When AuIrS2 (R-3m) is calculated with DFT-PBEsol, the effective mass of electrons is 0.37 m0.
When NiV₂O₆ (P-31m, no. 162) is calculated with r²SCAN+U, the effective mass of electrons is 4.50 m0.
We ran DFT-r2SCAN on CrTiO₄(SO₄) (P1, no. 1) and found that its effective mass of electrons is 3.30 m0.
When Ba₃Mg₃Sb₂AsH₃ (R3, no. 146) is calculated with DFT-PBEsol, the effective mass of electrons is 0.28 m0.
We ran r²SCAN+rVV10 on C₈H₂₀ClLiO₈ (C2/c, no. 15) and found that its effective mass of electrons is 1.70 m0.
We ran r²SCAN+rVV10 on Sr₃Pr₂UP₆ (C2/m, no. 12) and found that its effective mass of electrons is 7.40 m0.
We ran r²SCAN+rVV10 on La₂GeS₅ (P2₁/c, no. 14) and found that its effective mass of electrons is 1.80 m0.
We ran DFT-r2SCAN on ScGeSbO6 (P42nm) and found that its effective mass of electrons is 0.39 m0.
We ran DFT-r2SCAN on Ra₂CmO₄ (Pbam, no. 55) and found that its effective mass of electrons is 3.30 m0.
When Cd4OS3 (Pmn21) is calculated with DFT-PBEsol, the effective mass of electrons is 0.09 m0.
When K₂CuPu₃O₁₂ (C2/m, no. 12) is calculated with DFT-r2SCAN, the effective mass of electrons is 4.20 m0.
We ran r²SCAN+rVV10 on C24H40N2O12 (P-1) and found that its effective mass of electrons is 41.00 m0.